{"formula": "BaCo₂F₆", "sg": "P3̄1m, No. 162", "case": "+1.6% uniaxial strain along [11-20]", "xc": "r²SCAN", "magnetic moment [μB/atom]": 0.67}
{"formula": "Na₃LiZr₂S₆", "sg": "C2/m, No. 12", "xc": "r²SCAN", "field gradient Vzz (Li) [×10²¹ V/m²]": 0.007, "field gradient's asymmetry (Li)": 0.24, "quadrupole coupling size (Li) [MHz]": 0.0066, "highest NQR line (Li) [MHz]": 0.0033, "field gradient Vzz (Zr) [×10²¹ V/m²]": 0.147, "field gradient's asymmetry (Zr)": 0.87}
{"formula": "AgGaCr4Se8", "sg": "F-43m", "xc": "r²SCAN", "shear modulus [GPa]": 30.3, "Young's modulus [GPa]": 80.0, "Poisson ratio": 0.32, "density [g/cm³]": 5.60, "hydrostatic bulk modulus [GPa]": 74.3, "universal anisotropy index": 0.27}
{"formula": "orthorhombic Ca₂SiO₄(010) on an orthorhombic Bi₂SiO₅(100) substrate", "xc": "r²SCAN+rVV10 with HSE06 band edges", "valence offset (film less substrate) [eV]": -0.22}
{"formula": "Zr₆Bi₂Te", "sg": "Amm2, No. 38", "xc": "r²SCAN", "nearest neighbours (Zr–Te) [Å]": 2.80, "nearest neighbours (Zr–Bi) [Å]": 2.96}
{"formula": "GeAsSe", "sg": "Pnna", "xc": "r²SCAN+rVV10", "field gradient Vzz (As) [×10²¹ V/m²]": -14.0, "field gradient's asymmetry (As)": 0.49, "quadrupole coupling size (As) [MHz]": 105, "highest NQR line (As) [MHz]": 54.5, "field gradient Vzz (Se) [×10²¹ V/m²]": -36.7, "field gradient's asymmetry (Se)": 0.32}
{"formula": "K₃TiF₈", "sg": "Cmcm, No. 63", "xc": "r²SCAN", "electron mass (along c) [m_e]": 28}
{"formula": "ordered VW₀.₅Mo₀.₅", "sg": "Fm3̄m, No. 225", "case": "at 3 GPa", "xc": "SG4", "theoretical band gap [eV]": 0.00}